First-principles data

1. Ta2Mn3Al in P4/mmm, -2.4% biaxial strain parallel to (110): PBEsol+DMFT linear specific heat coefficient γ 27.420 mJ/(mol K²)
2. Ti2Mn2Ir2GaAl in P-4m2, on the lattice of Ti2Mn2Co2GaAl: PBEsol+DMFT linear specific heat coefficient γ 33.592 mJ/(mol K²)
3. HfVSi in P4/nmm: PBEsol+DMFT linear specific heat coefficient γ 3.405 mJ/(mol K²)
4. LaCoInGaBi in Pmmm, m/n superlattice, m = 1, n = 1: PBEsol+DMFT linear specific heat coefficient γ 9.610 mJ/(mol K²)